Simulation summary

YNiGe₂ (space group #63) was studied in DFT-r2SCAN, where its unscreened free-carrier plasma energy ħω_p equals 4.60 eV, its lowest of the three principal unscreened plasma energies equals 3.62 eV, its lowest bulk plasmon energy equals 16.50 eV, its absorptance averaged over the solar spectrum in the opaque limit equals 44 %, its visible transmittance T_vis at a film thickness of 10 nm equals 28 % and its width of the hyperbolic region equals 0.00 eV.

Within HSE06+D3, a free-standing 2D crystal of LaFI₂ (bilayer, 180° twist, I on top of La) is found to have an a of 4.286 Å, a mean nearest-neighbor separation of 2.899 Å, a z_max − z_min of the atomic positions of 12.55 Å and an interlayer separation d (center to center) of 8.111 Å.

magnesium thiogallate (space group #166) (calculated at 300 K) was studied in r2SCAN+rVV10, where its cubic force at classical thermal amplitudes (% of harmonic) equals 17, its percentage share of four-phonon interactions in the scattering of heat-conducting phonons equals 8 and its percentage of κ_lat carried by phonon coherences equals 1.

Co5Pt (space group Cmmm) was studied in EAM (force field), where its volume equals 12 Å³/atom.

Within r2SCAN+rVV10 with HSE06 band edges, H vacancy in C14H13N5O5 (space group P-1) (site 2i at 0.32 0.48 0.48, in equilibrium with the phases into which the crystal would decompose) (remark: further charges may be stable) is found to have a formation energy for EF in the middle of the band gap of 0.92 eV.

monolayer phosphorene on MoSi2(110) was studied in r2SCAN+rVV10 with HSE06 band edges (remark: this method failed a lab check: a barrier's change between two contacts, against spectra), where its Schottky barrier to the conduction band equals 0.524 eV and its Schottky barrier to the valence band equals 0.994 eV.

CaCuZnAl (space group #160) was studied in DFT-r2SCAN, where its unscreened free-carrier plasma energy ħω_p equals 5.66 eV, its lowest of the three principal unscreened plasma energies equals 3.77 eV, its lowest bulk plasmon energy equals 11.70 eV, its localised surface plasmon Q factor (−ε1/ε2) for 633 nm light equals 0.87, its absorptance averaged over the solar spectrum in the opaque limit equals 35 % and its visible transmittance T_vis at a film thickness of 10 nm equals 43 %.

Within Boltzmann equation in PET-MAD, on a structure that the potential relaxed and DFT didn't, InAlSb₂ (space group #115) (temperature: 300, grain: 20) is found to have a ratio of coherences' conductivity κC to total lattice thermal conductivity at 300 K (Boltzmann equation, machine-learned force field) of 0.24 %, a four-phonon scattering fraction for heat-carrying phonons at 300 K (BTE, MLIP) of 20.5 %, a phonon mean free path at 50% cumulative lattice thermal conductivity at 300 K (BTE, machine-learning potential) of 302.6 nm, a κL along a at 300 K (MLIP, BTE) of 14.40 W/(m K), a lattice thermal conductivity along the b axis at 300 K from the Boltzmann transport equation with a machine-learning potential of 14.40 W/(m K) and a lattice thermal conductivity along [001] at 300 K obtained by solving the BTE with MLIP force constants of 12.62 W/(m K).